Calculated properties

Calculations on GaAgMgSe3 (space group Cm) with HSE06 yield a volume of the unit cell (Z = 2) of 307.6 Å³ and a volume per atom of 25.63 Å³.

Calculations on V2TaTiGe2 (space group P4mm) with PBEsol yield a volume of the unit cell (6 atoms) of 89.13 Å³.

Calculations on AlGa3In2P6 (space group P3m1) with GFN1-xTB (tight binding) yield a volume of the unit cell of 278.9 Å³, a number of atoms in the cell of 12 and a volume per atom of 23.24 Å³.

With PET-OMat-S (machine-learned potential), we obtain for Ni3CrAs2 (space group Ibam) a volume of the unit cell (24 atoms) of 310.3 Å³.

Calculations on LaMn4Sb12 (space group Im-3) with r²SCAN yield a volume of the unit cell of 876.5 Å³ and a number of formula units Z of 2.

Calculations on cesium tin iodide (CsSnI3) (space group P63/mmc) with r²SCAN+rVV10 yield a volume of the unit cell of 924.8 Å³ and a number of atoms in the cell of 20.

With HSE06, we obtain for LiLa2FeO6 (space group R-3) a volume of the unit cell (hexagonal axes) of 335.4 Å³ and a number of atoms in the cell of 30.

With r²SCAN, we obtain for GdFeO3-type RhBiO3 a volume of the unit cell (20 atoms) of 243.4 Å³.